First-principles data

formula, space group, theory, result, experiment
triclinic C7H8N2O4, "P-1, No. 2", r²SCAN+rVV10, hull distance 203 meV atom⁻¹; E_coh 4.91 eV/atom; density ρ 1.56 g/cc, -
monoclinic Al2 Se3, "Cc, No. 9", r2SCAN, hull distance 0.0 meV atom⁻¹; E_coh 3.96 eV/atom; density ρ 3.81 g/cc, density = 3.91 g/cm³ (monoclinic); Al2 Se3 (phase not stated): cohesive energy = 3.93 eV per atom (heats of formation)
BaZnBe2O4, P-62c, r2SCAN, hull distance 41 meV atom⁻¹; E_coh 5.39 eV/atom; density ρ 4.90 g/cc, -
hexagonal AgCm3SnS7, "P6_3, No. 173", r2SCAN, hull distance 6 meV atom⁻¹; E_coh 4.73 eV/atom; density ρ 7.32 g/cc; M_tot 7 μB per formula unit; SOC-corrected formation energy -1.533 eV/atom, -